| formula | symmetry | method | result |
|---|---|---|---|
| TiHf2Te4 | C2/m | r²SCAN+rVV10 | 5p orbital population per Te atom (occupied states) 4.4; tellurium 5p band centre (filled states only, Fermi level at zero) -3.76 eV |
| PdCo2Te3 | P2_1/m | r²SCAN+rVV10 | 5p orbital population per Te atom (occupied states) 4.3; tellurium 5p band centre (filled states only, Fermi level at zero) -3.46 eV |
| VMnFeGe | F-43m | r2SCAN | 4s orbital population per Ge atom (occupied states) 1.3; germanium 4s band centre (filled states only, Fermi level at zero) -10.56 eV; 4p orbital population per Ge atom (occupied states) 3.2; germanium 4p band centre (filled states only, Fermi level at zero) -4.90 eV |
| CuZn2GaS4 | I-42m | r2SCAN | 4p orbital population per Ga atom (occupied states) 1.7; 3p orbital population per S atom (occupied states) 5.0; sulfur 3p band centre (filled states only, valence band top at zero) -3.74 eV |
| AlGa2BaGe | Imm2 | r2SCAN | 5p orbital population per Ba atom (occupied states) 5.9; barium 5p band centre (filled states only, Fermi level at zero) -14.15 eV; 4s orbital population per Ga atom (occupied states) 1.2; gallium 4s band centre (filled states only, Fermi level at zero) -6.66 eV; 4p orbital population per Ga atom (occupied states) 2.3; gallium 4p band centre (filled states only, Fermi level at zero) -3.65 eV |
| Sc3Ni6Ga2 | Im-3m | r2SCAN | 3d orbital population per Sc atom (occupied states) 1.9; scandium 3d band centre (filled states only, Fermi level at zero) -2.14 eV; 3d orbital population per Ni atom (occupied states) 8.9; nickel 3d band centre (filled states only, Fermi level at zero) -2.16 eV; 4s orbital population per Ga atom (occupied states) 1.3; gallium 4s band centre (filled states only, Fermi level at zero) -7.40 eV |
| Ga3RhSc2YGe2 | Amm2 | r2SCAN | 4s orbital population per Ga atom (occupied states) 1.0; gallium 4s band centre (filled states only, Fermi level at zero) -7.38 eV; 4p orbital population per Ga atom (occupied states) 2.2; gallium 4p band centre (filled states only, Fermi level at zero) -3.95 eV; 4s orbital population per Ge atom (occupied states) 1.3; germanium 4s band centre (filled states only, Fermi level at zero) -9.39 eV |
| zircon-type YAsO4 | I41/amd | r2SCAN | 4d orbital population per Y atom (occupied states) 1.1; yttrium 4d band centre (filled states only, valence band top at zero) -2.69 eV; 4s orbital population per As atom (occupied states) 0.5; arsenic 4s band centre (filled states only, valence band top at zero) -7.86 eV; 4p orbital population per As atom (occupied states) 1.2; arsenic 4p band centre (filled states only, valence band top at zero) -4.37 eV |
| BaSe2O5 | C2/c | r²SCAN+rVV10 | 5p orbital population per Ba atom (occupied states) 6.0; barium 5p band centre (filled states only, valence band top at zero) -10.59 eV; 4p orbital population per Se atom (occupied states) 2.1; selenium 4p band centre (filled states only, valence band top at zero) -4.79 eV; 2p orbital population per O atom (occupied states) 4.9; oxygen 2p band centre (filled states only, valence band top at zero) -2.56 eV |
| Ga2In2Ba3Ge4 | P-3m1 | r2SCAN | 4s orbital population per Ga atom (occupied states) 1.3; gallium 4s band centre (filled states only, Fermi level at zero) -6.64 eV; 4p orbital population per Ga atom (occupied states) 2.5; gallium 4p band centre (filled states only, Fermi level at zero) -2.97 eV; 4s orbital population per Ge atom (occupied states) 1.4; germanium 4s band centre (filled states only, Fermi level at zero) -8.55 eV |
| K4U5O21Te2 | P-1 | r2SCAN | 5s orbital population per Te atom (occupied states) 1.3; tellurium 5s band centre (filled states only, valence band top at zero) -8.48 eV; 5p orbital population per Te atom (occupied states) 1.9; tellurium 5p band centre (filled states only, valence band top at zero) -4.47 eV; 2p orbital population per O atom (occupied states) 4.6; oxygen 2p band centre (filled states only, valence band top at zero) -2.50 eV |
| Cu2TiSc3 | P4mm | r2SCAN | 3d orbital population per Sc atom (occupied states) 1.9; scandium 3d band centre (filled states only, Fermi level at zero) -1.38 eV; 3d orbital population per Ti atom (occupied states) 2.9; titanium 3d band centre (filled states only, Fermi level at zero) -1.40 eV; 3d orbital population per Cu atom (occupied states) 9.7; copper 3d band centre (filled states only, Fermi level at zero) -3.43 eV |
| NaTl3Ce2Se6 | C2/m | r²SCAN+rVV10 | 6s orbital population per Tl atom (occupied states) 1.9; thallium 6s band centre (filled states only, valence band top at zero) -4.21 eV; 6p orbital population per Tl atom (occupied states) 1.0; 5d orbital population per Ce atom (occupied states) 2.1; 4f orbital population per Ce atom (occupied states) 1.0; cerium 4f band centre (filled states only, valence band top at zero) -0.94 eV |
| C6H3ClF5N | P-1 | r²SCAN+rVV10 | 2p orbital population per C atom (occupied states) 2.3; carbon 2p band centre (filled states only, valence band top at zero) -5.82 eV; 1s orbital population per H atom (occupied states) 0.5; hydrogen 1s band centre (filled states only, valence band top at zero) -7.15 eV; 2p orbital population per N atom (occupied states) 3.9; nitrogen 2p band centre (filled states only, valence band top at zero) -7.45 eV |
| Ba3Zn2In3 | C2/m | r2SCAN | 5p orbital population per Ba atom (occupied states) 6.0; barium 5p band centre (filled states only, Fermi level at zero) -14.14 eV; 3d orbital population per Zn atom (occupied states) 10; zinc 3d band centre (filled states only, Fermi level at zero) -7.51 eV; 5s orbital population per In atom (occupied states) 1.7; indium 5s band centre (filled states only, Fermi level at zero) -5.06 eV |
| Sn2CaF6 | P-1 | r²SCAN+rVV10 | 5s orbital population per Sn atom (occupied states) 1.6; tin 5s band centre (filled states only, valence band top at zero) -3.37 eV; 5p orbital population per Sn atom (occupied states) 1.0; tin 5p band centre (filled states only, valence band top at zero) -3.39 eV; 2p orbital population per F atom (occupied states) 5.7; fluorine 2p band centre (filled states only, valence band top at zero) -4.07 eV |
| HfSc2C2 | R-3m | r2SCAN | 3d orbital population per Sc atom (occupied states) 1.7; scandium 3d band centre (filled states only, Fermi level at zero) -2.06 eV; 5d orbital population per Hf atom (occupied states) 2.7; 2p orbital population per C atom (occupied states) 3.4; carbon 2p band centre (filled states only, Fermi level at zero) -2.52 eV |
| C14H13BrF4N2O | P-1 | r²SCAN+rVV10 | 2p orbital population per N atom (occupied states) 3.5; nitrogen 2p band centre (filled states only, valence band top at zero) -4.12 eV; 4p orbital population per Br atom (occupied states) 4.9; bromine 4p band centre (filled states only, valence band top at zero) -2.54 eV; 2p orbital population per F atom (occupied states) 5.2; fluorine 2p band centre (filled states only, valence band top at zero) -6.40 eV |
| PtMgLa2O6 | P2_1/c | r2SCAN | 5d orbital population per La atom (occupied states) 1.1; lanthanum 5d band centre (filled states only, valence band top at zero) -3.36 eV; 4f orbital population per La atom (occupied states) 0.2; lanthanum 4f band centre (filled states only, valence band top at zero) -2.36 eV; 5d orbital population per Pt atom (occupied states) 7.6; platinum 5d band centre (filled states only, valence band top at zero) -3.75 eV |
| In6Ni6Sc | Immm | r2SCAN | 5p orbital population per In atom (occupied states) 2.3; indium 5p band centre (filled states only, Fermi level at zero) -3.61 eV |
| C32H37BrO5 | P1 | r²SCAN+rVV10 | 4p orbital population per Br atom (occupied states) 5.0; bromine 4p band centre (filled states only, valence band top at zero) -2.80 eV |
| ZnTa3C2 | P6_3/mmc | r2SCAN | 5d orbital population per Ta atom (occupied states) 4.0; tantalum 5d band centre (filled states only, Fermi level at zero) -3.76 eV; 3d orbital population per Zn atom (occupied states) 9.9; zinc 3d band centre (filled states only, Fermi level at zero) -6.86 eV; 2p orbital population per C atom (occupied states) 3.3; carbon 2p band centre (filled states only, Fermi level at zero) -5.18 eV |
| UTl4Se4 | C2/m | r²SCAN+rVV10 | 4p orbital population per Se atom (occupied states) 4.4; selenium 4p band centre (filled states only, valence band top at zero) -2.52 eV |
| Ga4Pd3Sr2Ge | P-4m2 | r2SCAN | 4d orbital population per Pd atom (occupied states) 9.4; palladium 4d band centre (filled states only, Fermi level at zero) -3.34 eV; 4s orbital population per Ga atom (occupied states) 1.3; gallium 4s band centre (filled states only, Fermi level at zero) -6.32 eV; 4p orbital population per Ga atom (occupied states) 2.2; gallium 4p band centre (filled states only, Fermi level at zero) -2.86 eV |